DFT results

r2SCAN predicts that LiBO<sub>2</sub> (space group Cmc2<sub>1</sub>) has a cell volume of 110.6 Å³ and a number of formula units Z of 4.
PBEsol gives HfNiSi<sub>4</sub> (space group R-3m) a unit cell volume (hexagonal axes, 18 atoms) of 274.3 Å³ and a volume per atom of 15.24 Å³.
r²SCAN+rVV10 gives Th<sub>4</sub>GeTeSe<sub>2</sub> (space group P4/mmm) a cell volume V of 223.2 Å³ and a number of atoms in the cell of 8.
PBE predicts that Li<sub>3</sub>InN<sub>2</sub> (space group I4<sub>1</sub>/amd) has a conventional cell volume of 595.1 Å³, a number of atoms in the cell of 48 and a volume per atom of 12.40 Å³.